Simulation summary

Formula	Space group	Functional	Volume of the conventional unit cell (Z = 4) [Å³]
UFeSi	Pnma	r²SCAN	180.3